DFT results

(210)-oriented Ti2TcOs surface (Fm-3m, No. 225) by r2SCAN+rVV10 -> surface energy 3.49 J/m2